Calculated properties

r²SCAN predicts that Mn2RuGe [F-43m, #216] has a Mn 3d orbital occupancy per atom of 5.7, an occupied Mn 3d band centre relative to EF of -3.08 eV, a Ru 4d orbital occupancy per atom of 7.6, an occupied Ru 4d band centre relative to EF of -2.84 eV, a Ge 4s orbital occupancy per atom of 1.4 and an occupied Ge 4s band centre relative to EF of -10.13 eV.

r²SCAN predicts that Ba3MoO6 [P21/c, #14] has a Ba 5p orbital occupancy per atom of 5.9, an occupied Ba 5p band centre relative to the VBM of -10.72 eV, a Mo 4d orbital occupancy per atom of 3.4, an occupied Mo 4d band centre relative to the VBM of -3.71 eV, an O 2p orbital occupancy per atom of 5.1 and an occupied O 2p band centre relative to the VBM of -1.65 eV.

r²SCAN gives Ta3Fe8Ga [P3m1, #156] a Ga 4p orbital occupancy per atom of 2.7 and an occupied Ga 4p band centre relative to EF of -3.80 eV.

r²SCAN gives copper(III) fluoride [P6322, #182] a Cu 3d orbital occupancy per atom of 8.7, an occupied Cu 3d band centre relative to the VBM of -3.19 eV, a F 2p orbital occupancy per atom of 5.6 and an occupied F 2p band centre relative to the VBM of -2.11 eV.

r²SCAN+U gives In3UI7 [P1, #1] an In 5s orbital occupancy per atom of 1.9, an occupied In 5s band centre relative to the VBM of -2.81 eV, an In 5p orbital occupancy per atom of 1.0, a U 6d orbital occupancy per atom of 2.3, a U 5f orbital occupancy per atom of 2.8 and an occupied U 5f band centre relative to the VBM of -1.46 eV.

r²SCAN+U predicts that Ba2CuIr3O12 [P-1, #2] has a Ba 5p orbital occupancy per atom of 5.9, an occupied Ba 5p band centre relative to EF of -11.54 eV, a Cu 3d orbital occupancy per atom of 9.2, an occupied Cu 3d band centre relative to EF of -3.72 eV, an Ir 5d orbital occupancy per atom of 6.2 and an occupied Ir 5d band centre relative to EF of -4.79 eV.

r²SCAN predicts that MgGaRhO4 [Imma, #74] has an O 2p orbital occupancy per atom of 5.1 and an occupied O 2p band centre relative to the VBM of -4.43 eV.

r²SCAN predicts that CaNi2Al2 [P4/nmm] has a Ni 3d orbital occupancy per atom of 9.0, an occupied Ni 3d band centre relative to EF of -1.98 eV, an Al 3p orbital occupancy per atom of 2.5 and an occupied Al 3p band centre relative to EF of -2.84 eV.

r²SCAN+rVV10 gives TlScTe2 [R-3m, #166] a Tl 6s orbital occupancy per atom of 1.9, an occupied Tl 6s band centre relative to the VBM of -5.91 eV, a Tl 6p orbital occupancy per atom of 1.1, a Sc 3d orbital occupancy per atom of 1.7, an occupied Sc 3d band centre relative to the VBM of -3.08 eV and a Te 5s orbital occupancy per atom of 1.7.

r²SCAN gives Fe2MnAl [P4/mmm, #123] a Fe 3d orbital occupancy per atom of 6.8, an occupied Fe 3d band centre relative to EF of -2.46 eV, a Mn 3d orbital occupancy per atom of 5.8, an occupied Mn 3d band centre relative to EF of -2.28 eV, an Al 3p orbital occupancy per atom of 2.6 and an occupied Al 3p band centre relative to EF of -3.70 eV.

r²SCAN gives Ca2Pt4Ge3Sb [P-4m2, #115] a Sb 5s orbital occupancy per atom of 1.6, an occupied Sb 5s band centre relative to EF of -10.23 eV, a Sb 5p orbital occupancy per atom of 3.5 and an occupied Sb 5p band centre relative to EF of -4.33 eV.

r²SCAN+rVV10 gives BaSnH2Cl8 [P-1, #2] a Ba 5p orbital occupancy per atom of 6.0, an occupied Ba 5p band centre relative to the VBM of -11.19 eV, a Sn 5s orbital occupancy per atom of 1.1, an occupied Sn 5s band centre relative to the VBM of -7.89 eV, a Sn 5p orbital occupancy per atom of 1.8 and a H 1s orbital occupancy per atom of 0.5.